Computed values

* C22H28Ag2N4O10S2 (P-1): r2SCAN+rVV10 Ag 4d orbital occupancy per atom 9.8, silver 4d band centre (filled states only, valence band top at zero) -1.93 eV, C 2p orbital occupancy per atom 2.8, carbon 2p band centre (filled states only, valence band top at zero) -5.21 eV, O 2p orbital occupancy per atom 4.9, oxygen 2p band centre (filled states only, valence band top at zero) -3.60 eV
* GeSe (#87): r2SCAN+rVV10 Ge 4s orbital occupancy per atom 1.8, germanium 4s band centre (filled states only, valence band top at zero) -6.64 eV, Ge 4p orbital occupancy per atom 2.0, Se 4p orbital occupancy per atom 4.3, selenium 4p band centre (filled states only, valence band top at zero) -2.76 eV
* CrCePO (#129): r2SCAN meta-GGA Ce 5d orbital occupancy per atom 1.6, centre of gravity of the occupied Ce 5d states with respect to the Fermi energy -4.53 eV, Ce 4f orbital occupancy per atom 1.1, centre of gravity of the occupied Ce 4f states with respect to the Fermi energy -1.26 eV, Cr 3d orbital occupancy per atom 5.0, centre of gravity of the occupied Cr 3d states with respect to the Fermi energy -2.18 eV
* Ca2Pd6InB (C2/m): r2SCAN meta-GGA B 2p orbital occupancy per atom 2.4, centre of gravity of the occupied B 2p states with respect to the Fermi energy -4.60 eV
* Cs2Al2O(OH)6 (Aea2): r2SCAN meta-GGA Cs 5p orbital occupancy per atom 5.9, cesium 5p band centre (filled states only, valence band top at zero) -5.86 eV, Al 3p orbital occupancy per atom 0.7, aluminum 3p band centre (filled states only, valence band top at zero) -3.05 eV, O 2p orbital occupancy per atom 5.2, oxygen 2p band centre (filled states only, valence band top at zero) -1.93 eV
* C15H11MnN12 (#2): r2SCAN+rVV10 H 1s orbital occupancy per atom 0.6, hydrogen 1s band centre (filled states only, valence band top at zero) -6.81 eV
* InRh4Mg2Ge (#123): r2SCAN meta-GGA Ge 4s orbital occupancy per atom 1.4, centre of gravity of the occupied Ge 4s states with respect to the Fermi energy -9.73 eV, Ge 4p orbital occupancy per atom 2.9, centre of gravity of the occupied Ge 4p states with respect to the Fermi energy -4.38 eV
* Y4In2CN (P-3m1): r2SCAN meta-GGA C 2p orbital occupancy per atom 3.4, centre of gravity of the occupied C 2p states with respect to the Fermi energy -1.65 eV, N 2p orbital occupancy per atom 4.1, centre of gravity of the occupied N 2p states with respect to the Fermi energy -3.55 eV
* Al5InSr2Ba3 (#187): r2SCAN meta-GGA Al 3p orbital occupancy per atom 2.6, centre of gravity of the occupied Al 3p states with respect to the Fermi energy -2.21 eV
* Au2Ag2Cu7 (#2): r2SCAN meta-GGA Cu 3d orbital occupancy per atom 9.8, centre of gravity of the occupied Cu 3d states with respect to the Fermi energy -2.69 eV, Ag 4d orbital occupancy per atom 9.9, centre of gravity of the occupied Ag 4d states with respect to the Fermi energy -5.02 eV, Au 5d orbital occupancy per atom 9.8, centre of gravity of the occupied Au 5d states with respect to the Fermi energy -4.89 eV
* ZrEuAs2 (#166): r2SCAN meta-GGA Eu 5d orbital occupancy per atom 1.8, Eu 4f orbital occupancy per atom 6.8, centre of gravity of the occupied Eu 4f states with respect to the Fermi energy -0.29 eV, Zr 4d orbital occupancy per atom 2.8, As 4s orbital occupancy per atom 1.5, centre of gravity of the occupied As 4s states with respect to the Fermi energy -10.68 eV
* GaNi2Y6 (#71): r2SCAN meta-GGA Y 4d orbital occupancy per atom 2.1, centre of gravity of the occupied Y 4d states with respect to the Fermi energy -1.52 eV, Ni 3d orbital occupancy per atom 8.9, centre of gravity of the occupied Ni 3d states with respect to the Fermi energy -2.09 eV, Ga 4s orbital occupancy per atom 1.2, centre of gravity of the occupied Ga 4s states with respect to the Fermi energy -6.24 eV